{"compound": "BiGaO4", "space_group": "Cmmm", "system": "(021) surface", "method": "DFT-r2SCAN", "workfunction [eV]": 6.41}
{"compound": "(100)-oriented Sr₂CoTcO₆ surface", "space_group": "I4/m, no. 87", "system": "8.2 Å film", "method": "N12", "remark": "not the ground state", "workfunction [eV]": 4.47}
{"compound": "(112̄0)-oriented AgIn₃ surface", "space_group": "P6̄m2, no. 187", "system": "8.1 Å film", "method": "DFT-HSE06", "remark": "doubtful: the cells may differ in a second way, such as a distortion that only some of them made, so their differences needn't come from the stated change", "workfunction [eV]": 3.95}
{"compound": "(110)-oriented ordered TiIn₀.₅Al₀.₅ surface", "space_group": "P4/mmm, no. 123", "system": "6.1 Å film", "method": "DFT-PBEsol", "workfunction [eV]": 4.15}
{"compound": "(001)-oriented URuSb₂ surface", "space_group": "P4/nmm, no. 129", "system": "outermost layer a half-occupied layer of Sb, subsurface U", "method": "DFT-r2SCAN", "workfunction [eV]": 4.69}
{"compound": "Ca2As", "space_group": "I4/mmm", "system": "(103) surface", "method": "DFT-r2SCAN", "workfunction [eV]": 2.47}
{"compound": "(001)-oriented Hf₃SiN surface", "space_group": "Cmcm, no. 63", "system": "outermost layer Hf, subsurface N", "method": "DFT-r2SCAN", "workfunction [eV]": 3.52}
{"compound": "TaRhAl2", "space_group": "P4/mmm", "system": "(110) surface, 4.1 Å film", "method": "SOGGA", "workfunction [eV]": 4.33}
{"compound": "(100)-oriented ordered Hf₀.₅Ti₀.₅N surface", "space_group": "Fd3̄m, no. 227", "method": "DFT-r2SCAN", "workfunction [eV]": 2.36}
{"compound": "(0001)-oriented BaCdInBi₂ surface", "space_group": "P6₃/mmc, no. 194", "method": "r2SCAN+rVV10", "workfunction [eV]": 4.12}
{"compound": "(001)-oriented Sc₂Zr₂N₃ surface", "space_group": "C2/m, no. 12", "system": "5.4 Å film", "method": "DFT-r2SCAN", "workfunction [eV]": 3.42}
{"compound": "(100)-oriented TiPtAuCu surface", "space_group": "I4̄m2, no. 119", "system": "5.8 Å film", "method": "r2SCAN+SOC", "workfunction [eV]": 4.92}
{"compound": "(101̄0)-oriented YPtIn surface", "space_group": "P6̄2m, no. 189", "system": "outermost layer Y, subsurface Pt", "method": "DFT-r2SCAN", "workfunction [eV]": 3.52}
{"compound": "(100)-oriented LaRuCoB₂ surface", "space_group": "I4̄m2, no. 119", "system": "11.3 Å film", "method": "BEEF-vdW", "workfunction [eV]": 4.27}
{"compound": "(011)-oriented Pd₄GeSb surface", "space_group": "Pnma, no. 62", "method": "RPBE", "workfunction [eV]": 4.35}
{"compound": "(101)-oriented V₅S₄ surface", "space_group": "I4/m, no. 87", "system": "8.8 Å film", "method": "DFT-PBEsol", "workfunction [eV]": 3.80}
{"compound": "(111̄)-oriented ScMo₂O₆ surface", "space_group": "P2₁/c, no. 14", "method": "DFT-r2SCAN", "workfunction [eV]": 4.58}
{"compound": "(210)-oriented FePdP surface", "space_group": "Pnma, no. 62", "method": "DFT-r2SCAN", "workfunction [eV]": 4.74}
{"compound": "(100)-oriented Ba₁₂Ga₃O₄ surface", "space_group": "Im3̄, no. 204", "system": "outermost layer a half-occupied layer of O, subsurface 2 Ba", "method": "r2SCAN+rVV10", "workfunction [eV]": 2.17}
{"compound": "(110)-oriented Ti₃Rh₂Pd surface", "space_group": "P4/mmm, no. 123", "system": "8.2 Å film", "method": "r2SCAN+rVV10", "workfunction [eV]": 4.30}
{"compound": "Li4SrPt", "space_group": "Pmma", "system": "(101) surface", "method": "DFT-r2SCAN", "workfunction [eV]": 2.68}
{"compound": "Y3ZrTiSn3", "space_group": "P-6c2", "system": "(0001) surface", "method": "DFT-r2SCAN", "workfunction [eV]": 3.31}
{"compound": "Pt2Mo-type MoNi2", "space_group": "Immm", "system": "(031) surface, no spin", "method": "DFT-r2SCAN", "workfunction [eV]": 4.80}
{"compound": "(100)-oriented TiCoP surface", "space_group": "Pnma, no. 62", "system": "outermost layer Ti, subsurface Co", "method": "DFT-r2SCAN", "workfunction [eV]": 2.93}